First-principles data

With r²SCAN, we obtain for Ge2 Mn1 Ru1 Y1 in F222 a unit cell volume of 347.9 Å³ and a number of atoms in the cell of 20.
With r2SCAN+rVV10, we obtain for ordered InSe0.5S0.5 in P-6m2 a unit cell volume (8 atoms) of 223.4 Å³.
With MACE-MPA-0 (machine-learned potential), we obtain for Pb3Si in Pmma a unit cell volume of 288.5 Å³, a number of atoms in the cell of 8 and a volume per atom of 36.06 Å³.
Calculations on Al2 As1 N1 in P3m1 with PET-MAD-S 1.6 (machine-learned potential) yield a unit cell volume (4 atoms) of 63.56 Å³ and a volume per atom of 15.89 Å³.
Calculations on cadmium telluride in I4/mmm with LDA yield a unit cell volume of 234.9 Å³ and a number of formula units Z of 4.
With r²SCAN, we obtain for Au1 Cd1 F7 in P-1 a unit cell volume of 232.7 Å³ and a number of atoms in the cell of 18.
Calculations on Br1 F2 In1 in P3221 with r2SCAN+rVV10 yield a unit cell volume (24 atoms) of 439.4 Å³ and a volume per atom of 18.31 Å³.
Calculations on Cu1 F6 Sn1 in P-1 with r2SCAN+rVV10 yield a unit cell volume (8 atoms) of 100.3 Å³ and a volume per atom of 12.54 Å³.
Calculations on Ca1 La2 Pt1 Sr1 in P4/mmm with r²SCAN yield a unit cell volume of 196.6 Å³, a number of atoms in the cell of 5 and a volume per atom of 39.32 Å³.
With r²SCAN, we obtain for gallium arsenide in Cmc21 a unit cell volume of 182.0 Å³ and a number of atoms in the cell of 8.
Calculations on KGaTe2 in Fdd2 with r²SCAN yield a unit cell volume of 1173 Å³ and a number of atoms in the cell of 32.
Calculations on Ir1 La3 O6 in R-3c with HSE yield a unit cell volume (hexagonal axes, 60 atoms) of 895.2 Å³ and a volume per atom of 14.92 Å³.
Calculations on Co1 Ir8 in I4/mmm with r²SCAN yield a unit cell volume of 250.4 Å³ and a number of formula units Z of 2.
Calculations on Hf1 N3 Nb1 Ti1 in P312 with optB86b-vdW yield a unit cell volume of 132.0 Å³ and a number of formula units Z of 2.
With PET-OMat-S (machine-learned potential), we obtain for PtTe5 in P2/m a unit cell volume (Z = 1) of 181.0 Å³.
Calculations on Ni13 Pd2 in P-1 with r²SCAN yield a unit cell volume of 170.2 Å³, a number of formula units Z of 1 and a volume per atom of 11.35 Å³.
Calculations on ordered ScSn0.5Si0.5Se3 in P-1 with r2SCAN+rVV10 yield a unit cell volume of 542.2 Å³ and a number of atoms in the cell of 20.
Calculations on Ba1 Sb3 in P21/c with GGA-PBEsol yield a unit cell volume of 555.8 Å³ and a number of formula units Z of 4.
With r2SCAN+rVV10, we obtain for Cu2 Rb1 Sc3 Te6 in C2/m a unit cell volume of 687.4 Å³ and a number of formula units Z of 2.
With PW91, we obtain for nickel in Fm-3m a unit cell volume of 43.56 Å³ and a number of atoms in the cell of 4.
Calculations on Hf1 O4 Sn1 in Cmmm with GGA-PBE yield a unit cell volume of 152.6 Å³ and a number of atoms in the cell of 12.
With PET-OMAD-S (machine-learned potential), we obtain for alpha-cristobalite germanium dioxide in P41212 a unit cell volume (12 atoms) of 177.8 Å³ and a volume per atom of 14.82 Å³.
With GAM, we obtain for ordered CsMg0.5Zn0.5TlF4 in Amm2 a unit cell volume (28 atoms) of 538.7 Å³.
With WC, we obtain for cubic tungsten trioxide a unit cell volume (4 atoms) of 55.07 Å³.